First-principles data

cubic TiRu(110)/hexagonal LiO(11-20) stack by r2SCAN+rVV10 (remark: this method failed a lab check: work of separation) => ideal work of separation 6.52 J m-2
Pna21 ZnSiN2(100) on P63mc GaN(10-10) by r2SCAN+rVV10 => ideal work of separation 4.01 J m-2, closest atomic contact across the interface 1.78 Å, interface dipole 0.07 eV